First-principles data

CoPtF₆ (No. 163), neutral Pt-site vacancy, simulation box of 48 atoms | PBEsol+DMFT | largest paramagnetic-state d-shell local moment at long times: 3.806 μB | maximum instantaneous local moment of a d shell: 3.831 μB
Rb₃FeO₃ (No. 12), Fe-site In, 1 of 4 replaced | PBEsol+DMFT | largest paramagnetic-state d-shell local moment at long times: 4.651 μB | maximum instantaneous local moment of a d shell: 4.684 μB
hexagonal perovskite barium nickelate, +1% (0001) biaxial strain | PBEsol+DMFT | largest paramagnetic-state d-shell local moment at long times: 0.000 μB | maximum instantaneous local moment of a d shell: 1.177 μB
ScRhAu₂ (No. 123) | PBEsol+DMFT | largest paramagnetic-state d-shell local moment at long times: 0.000 μB | maximum instantaneous local moment of a d shell: 1.143 μB | quasiparticle mass enhancement factor m*/mb: 1.010
copper carbodiimide (No. 63), (100) slab, film thickness 7.4 Å | PBEsol+DMFT | largest paramagnetic-state d-shell local moment at long times: 0.016 μB | maximum instantaneous local moment of a d shell: 0.462 μB | quasiparticle mass enhancement factor m*/mb: 1.004
HfMn₂Co₂Zn (No. 115), m/n superlattice, m = 2, n = 2 | PBEsol+DMFT | largest paramagnetic-state d-shell local moment at long times: 1.218 μB | maximum instantaneous local moment of a d shell: 2.303 μB | quasiparticle mass enhancement factor m*/mb: 2.176
Ru3AlCo3 (R3m) | PBEsol+DMFT (remark: not the ground state) | largest paramagnetic-state d-shell local moment at long times: 0.778 μB | maximum instantaneous local moment of a d shell: 1.651 μB | quasiparticle mass enhancement factor m*/mb: 1.810
titanium ditelluride (No. 186) | PBEsol+DMFT | largest paramagnetic-state d-shell local moment at long times: 0.117 μB | maximum instantaneous local moment of a d shell: 1.543 μB | quasiparticle mass enhancement factor m*/mb: 1.151
RuGa2 (Fddd) | PBEsol+DMFT | largest paramagnetic-state d-shell local moment at long times: 0.031 μB | maximum instantaneous local moment of a d shell: 1.461 μB
MgLaNi₂Ga₂ (No. 164) | PBEsol+DMFT | largest paramagnetic-state d-shell local moment at long times: 0.056 μB | maximum instantaneous local moment of a d shell: 0.967 μB | quasiparticle mass enhancement factor m*/mb: 1.146
RuCoCu₂ (No. 123), (110) slab, film thickness 5.3 Å | PBEsol+DMFT | largest paramagnetic-state d-shell local moment at long times: 1.726 μB | maximum instantaneous local moment of a d shell: 1.889 μB
Hf2Zr3NbN6 (P-6m2) | PBEsol+DMFT | largest paramagnetic-state d-shell local moment at long times: 0.065 μB | maximum instantaneous local moment of a d shell: 1.581 μB | quasiparticle mass enhancement factor m*/mb: 1.011
CaCrBr₆ (No. 148) | PBEsol+DMFT | largest paramagnetic-state d-shell local moment at long times: 2.949 μB | maximum instantaneous local moment of a d shell: 3.236 μB
Ni₂PbO₄ (No. 227) | PBEsol+DMFT | largest paramagnetic-state d-shell local moment at long times: 1.831 μB | maximum instantaneous local moment of a d shell: 1.883 μB
MnTeS₂ (No. 166), -1% (0001) biaxial strain | PBEsol+DMFT | largest paramagnetic-state d-shell local moment at long times: 2.200 μB | maximum instantaneous local moment of a d shell: 2.660 μB
Co2Pd3Pt4 (C2/m) | PBEsol+DMFT | largest paramagnetic-state d-shell local moment at long times: 1.684 μB | maximum instantaneous local moment of a d shell: 1.942 μB | quasiparticle mass enhancement factor m*/mb: 2.914